First-principles data

compound & symmetry & system & theory & remark & result \\
\hline
CuTaO3 & Pnma & - & r2SCAN shifted to the HSE06 gap & - & calculated absorption onset energy minus bandgap 0.07 eV; energy at which direct absorption first reaches 10 per micrometre 2.47 eV; direct contribution to the absorption coefficient at 589 nm 0.00 per μm; ideal solar cell efficiency η (thickness L = 0.5 μm, direct absorption) 17.5 % \\
Cu2Ga3La2 & Cmcm & - & r²SCAN & - & bare conduction-electron plasma energy Ep 2.71 eV; minimum Drude plasma frequency over polarization directions 2.54 eV; energy of the lowest plasmon mode 12.99 eV; quasi-static Q_LSPR (−ε1/ε2) at 633 nm 0.04; total solar absorptance of an opaque surface 44 %; daylight transmittance of a 10 nm film 25 % \\
Cd5FeY & P4/mmm & (110)-plane biaxial strain: +0.8% & PBEsol+DMFT & not the ground state & maximum long-time d-shell magnetic moment in the paramagnetic phase 2.185 Bohr magnetons; largest unscreened (instantaneous) d-shell local moment 2.405 Bohr magnetons \\
SrYb(OH)2Br2 & P3m1 & - & r²SCAN & - & dNN(O–H) 0.97 Å; dNN(Yb–O) 2.41 Å; dNN(Sr–O) 2.45 Å; dNN(H–Br) 2.82 Å \\
MnPtTeO6 & P-31c & at 600 K & r2SCAN+U & - & a-axis lattice thermal conductivity 7.7 W/m-K; b-axis lattice thermal conductivity 7.7 W/m-K; lattice thermal conductivity κl in the c direction 2.7 W/m-K \\
Al6As5P & C222 & - & GFN1-xTB (tight binding) & - & ΘD (elastic) 339.3 K \\
Au2GeLa2Sn & P3m1 & - & r²SCAN & - & number of electrons in occupied 4p states per Ge atom 3.1; Ge 4p-band center vs. EF (occupied states) -2.70 eV \\
NbRuTa & Fmmm & - & GGA-PBEsol & - & lowest optical-branch frequency at the BZ center (negative for an imaginary mode) 29.36 1/cm \\
MoO8TiY2 & I-4 & - & HSE06+BSE & - & binding energy of the lowest zero-momentum exciton 0.886 eV; BSE refractive index at 589 nm 2.212 \\
C6H5N2O6Rb & P21/c & - & r2SCAN+rVV10 & - & rubidium electric field gradient (Vzz) -2.58 ×10²¹ V/m²; quadrupole asymmetry parameter for rubidium 0.30; Rb NQCC (absolute value) 8.31 MHz; highest Rb NQR frequency 4.22 MHz \\
Bi2O2Te(103) (I4/mmm) on a TiS3(10-1) (P21/m) substrate & - & - & r2SCAN+rVV10 with HSE06 band edges & - & VBO (Bi2O2Te − TiS3) 0.583 eV; CBO (Bi2O2Te − TiS3) -0.302 eV \\
Cu2CdIn2Se5 & Cm & electrons & r2SCAN + spin-orbit coupling & The undoped crystal's own electrons and holes change the coefficient by 10 μV/K or more up to 10¹⁸ per cm³ at 300 K, up to 10¹⁹ at 600 K and up to 10¹⁹ at 900 K, and the second set's often at heavier doping and lower temperature too. Those values hang on the gap, and on giving electrons and holes the same relaxation time. r2SCAN can close a real gap. HSE06 gives these bands a gap of 0.58 eV & Seebeck coefficient α for a doping density of 1e+18/cm³ at 600 K -52 μV K⁻¹; Seebeck coefficient α for a doping density of 1e+19/cm³ at 600 K -76 μV K⁻¹ \\
CoMn2Te4 & Fd-3m & - & r²SCAN & - & plasma frequency 2.63 eV; Fermi-surface rms average of vF 3.96 ×10⁵ m/s; resistivity–mean free path product (ρλ) 30.2 ×10⁻¹⁶ Ω m²; spin polarization of the current 48 % \\
BaGe3Mg5 & Pnma & elements: metals & r²SCAN & - & energy cost of the most favourable interchange of two atoms of different species 2.17 eV \\
CLa4STe2 & P2/m & - & r2SCAN+rVV10 & - & reflectivity at 450 nm 25 %; reflectivity at 550 nm 21 %; reflectivity at 633 nm 21 %; reflectivity at 650 nm 24 % \\
AgCuIn2Te4 & I-4 & - & r2SCAN and r2SCAN+rVV10 & - & optical permittivity ε_opt 11.0; ε_ion 2.31; optical refractive index 3.32; birefringence 0.025; reflectance in the transparent region below the gap 0.289; optical polarizability 46.4 Å³ per formula unit \\
tetragonal BMn2 & I4/mcm & - & r²SCAN & - & magnetic moment per atom 0.02 Bohr magnetons per atom \\
BaCa4Sr4 & I4/mmm & - & TM & - & DOS within ~0.2 eV of EF 1.212 states/eV per atom \\
F8HfSn2 & C2/m & n-type conduction & HSE06 + spin-orbit coupling & - & Seebeck coefficient α for a doping density of 1e+18/cm³ at 300 K -648 μV K⁻¹; Seebeck coefficient α for a doping density of 1e+19/cm³ at 300 K -450 μV K⁻¹; Seebeck coefficient α for a doping density of 1e+20/cm³ at 300 K -254 μV K⁻¹; Seebeck coefficient α for a doping density of 1e+21/cm³ at 300 K -77 μV K⁻¹ \\
Au2Ca3La2 & C2/m & - & r²SCAN & - & plasma frequency 1.80 eV; Fermi-surface rms average of vF 2.38 ×10⁵ m/s; resistivity–mean free path product (ρλ) 40.0 ×10⁻¹⁶ Ω m²; minimum plasma frequency 1.48 eV; ħω_p (max) 2.27 eV; best-axis ρλ 26.8 ×10⁻¹⁶ Ω m² \\
Pr(0001) (P63/mmc) grown on AlTaO4(010) (Pbcn) & - & - & r2SCAN+rVV10 & this method failed a lab check: work of separation & W_sep 1.78 J m-2 \\
Pb5SeTe4 & I4/mmm & - & r2SCAN+rVV10 & - & E above hull 15 meV atom⁻¹; atomization energy per atom 3.33 eV/atom; mass density 8.13 g/cc; DFT+SOC formation energy -0.421 eV/atom \\
GaInN2 & Cm & As_N (site 8 of 8), sublattice concentration 1/16 & MACE-MPA-0 (machine-learned potential) & - & substitution energy E_sub 1.78 eV \\
Ba2Cu5LaS6 & C2/m & - & r²SCAN & - & vibrational free energy F_vib at T = 50 K 29 meV atom⁻¹; vibrational free energy F_vib at T = 100 K 24 meV atom⁻¹; vibrational free energy F_vib at T = 200 K 2 meV atom⁻¹; vibrational free energy F_vib at T = 298 K -30 meV atom⁻¹; vibrational free energy F_vib at T = 600 K -172 meV atom⁻¹; vibrational free energy F_vib at T = 1000 K -421 meV atom⁻¹ \\
CsCl-type CoZr & - & - & r²SCAN & - & average linear thermal expansion coefficient at 1000 K 7.8 ×10⁻⁶ K⁻¹; average linear thermal expansion coefficient at 1300 K 7.8 ×10⁻⁶ K⁻¹ \\
monoclinic HfO2 & - & Y_Hf–In_Hf complex & PBE0 & the host may rearrange around In_Hf–Y_Hf(0) & ε(0/−2) − Ev 1.56 eV \\
C2N7O6Rb & P-1 & - & r²SCAN & - & E above hull 732 meV atom⁻¹; atomization energy per atom 4.24 eV/atom; mass density 2.31 g/cc \\
AlSc2Zr5 & Amm2 & - & r²SCAN & - & plasma frequency 2.02 eV; Fermi-surface rms average of vF 1.82 ×10⁵ m/s; resistivity–mean free path product (ρλ) 24.1 ×10⁻¹⁶ Ω m²; minimum plasma frequency 1.93 eV; ħω_p (max) 2.10 eV; best-axis ρλ 23.0 ×10⁻¹⁶ Ω m² \\
RbHoO2(0001) (R-3m) grown on MgCl2(0001) (P-3m1) & - & - & r2SCAN+rVV10 & - & W_sep 0.146 J m-2; shortest nearest-neighbour distance across the interface 3.61 Å; interface dipole potential -0.172 eV \\
Ba3ScNb2O9 & P-3m1 & - & r²SCAN & - & plasma frequency 2.77 eV; Fermi-surface rms average of vF 4.19 ×10⁵ m/s; resistivity–mean free path product (ρλ) 27.0 ×10⁻¹⁶ Ω m²; minimum plasma frequency 2.68 eV; ħω_p (max) 2.81 eV; best-axis ρλ 26.6 ×10⁻¹⁶ Ω m² \\
AgPSr & P63/mmc & Cd_Ag & r2SCAN with HSE06 band edges & - & number of unpaired spins in charge state +1 0.00; number of unpaired spins in charge state 0 1 \\
BrLaO & P4/nmm & - & r²SCAN & - & band center of the strongest IR absorption 287 1/cm; maximum IR mode intensity 1336 km/mol; total integrated IR intensity 1892 km/mol; max. polar LO freq. 528 1/cm \\